Simulation summary

r2SCAN gives Ga3AlSb2P2 (Cmm2) a unit cell volume of 390.4 Å³ and a number of formula units Z of 2.
r2SCAN+rVV10 predicts that tetragonal MgZr4N5 (I4/m) has a volume of the conventional unit cell of 233.8 Å³, a number of formula units Z of 2 and a volume per atom of 11.69 Å³.
r2SCAN predicts that MgZnSb4 (F222) has a unit cell volume of 706.8 Å³, a number of atoms in the cell of 24 and a volume per atom of 29.45 Å³.
r2SCAN predicts that orthorhombic SrCaCo4B4 (F222) has a unit cell volume (40 atoms) of 494.4 Å³.